non-crystalline germanium-antimony-tellurium-selenium (25 at.% Ge, 17 at.% Sb, 14 at.% Te and 44 at.% Se) by r2SCAN+rVV10 (remark: a learned potential made the glass) => harmonic heat capacity (100 K) 0.201 J/(g K), harmonic heat capacity (150 K) 0.234 J/(g K), harmonic heat capacity (200 K) 0.249 J/(g K), harmonic heat capacity (250 K) 0.257 J/(g K), harmonic heat capacity (300 K) 0.261 J/(g K), harmonic heat capacity (400 K) 0.266 J/(g K)
tetragonal Hf$_3$Mn$_2$Ir (P4/mmm, tetragonal) by r2SCAN meta-GGA => nearest neighbours (Hf–Mn) 2.70 Å, nearest neighbours (Hf–Ir) 2.82 Å